Simulation summary

1. Ba3Sc2O5Se (space group P4/mmm, no. 123): HSE06 calculated minimum vertical gap between the valence and conduction bands 3.58 eV, calculated electronic band gap Eg with SOC included 3.28 eV, calculated SOC-corrected minimum direct gap 3.43 eV
2. GaAl2B2As5 (space group Imm2, no. 44): r2SCAN lattice parameter a 3.724 Å, b-axis length 3.732 Å, unit cell dimension c 27.24 Å, D_calc 4.561 g/cc, average nearest-neighbour interatomic distance 2.288 Å
3. Ni2HfGe (space group P63/mmc, no. 194): r2SCAN ε1 at 633 nm 9.0, imaginary part of the dielectric function at 633 nm 14
4. Ti2Fe3Sb2 (space group R3m, no. 160), temp. 300 K: r2SCAN median MFP of heat-carrying phonons 38 nm, median vg of heat-carrying phonons 2.9 km/s, median relaxation time of heat-carrying phonons 13 ps
5. Sr2PdAg (space group P4/mmm, no. 123): vdW-DF3-opt1 DOS within ~0.2 eV of EF 0.496 states/eV per atom, average vF 5.683 10⁵ m/s
6. Cu(AsF6)F (space group Imma, no. 74): r2SCAN linear strain along a (%) per 1% increase in volume 0.01, Δb/b (%) per 1% ΔV/V -0.11, percent expansion of the c axis for 1% volume expansion 1.11
7. (100) cubic BaZrO3 surface (space group Pm-3m, no. 221): r2SCAN surface energy 1.18 J m-2
8. Pd12Au3In (space group P4/mmm, no. 123): r2SCAN ΔEf -0.17 eV per atom
9. Cu2C2N2SeS (space group Pm, no. 6), (3+3) SL: PBEsol+D3(BJ) (remark: doubtful: it includes the strain energy of another functional's geometry) ΔEf 0.39 eV per atom
10. V4InC2P (space group P-6m2, no. 187): r2SCAN ε2^inter(3 eV) 15, ε2^inter(5 eV) 13
11. Na3V3O8 (space group C2/m, no. 12): r2SCAN+U net magnetic moment μ 0.00 μB per atom
12. 2H-MoS2 (space group P63/mmc, no. 194), As_i defect, optimal growth conditions for forming the defect: r2SCAN+rVV10 with HSE06 band edges formation energy for EF in the middle of the band gap 4.44 eV
13. CsF2 (space group I4/mmm, no. 139): PET-OMAD-S (machine-learned potential) lowest optical phonon frequency at Γ (imaginary shown as negative) 115.9 cm-1
14. LiF: r2SCAN ΔEf -3.17 eV per atom [measured: formation enthalpy -147.45 kcal/mol (single crystal, 298.15 K)]
15. MgAgAl3 (space group P21/m, no. 11): r2SCAN second-order elastic constant C11 114 GPa, second-order elastic constant C12 31.0 GPa, second-order elastic constant C13 57.4 GPa, second-order elastic constant C22 128 GPa, second-order elastic constant C23 65.4 GPa, second-order elastic constant C33 120 GPa
16. Rb2Ce2MgSe6 (space group C2/m): r2SCAN+rVV10 shifted to the HSE06 gap index of refraction at 589 nm for light polarized perpendicular to the ab-plane 2.43, refractive index at 589 nm for light polarized along b 3.13, refractive index at 589 nm for light polarized along a 3.15